First-principles data

GGA-PBE run on aktashite (Hg3Cu6As4S12) finished: cell volume V (hexagonal axes) = 1594 Å³, number of atoms in the cell = 75
SevenNet-l3i5 (machine-learned potential) run on Zn2Au2YSr [C2/m] finished: volume of the conventional unit cell (Z = 2) = 282.1 Å³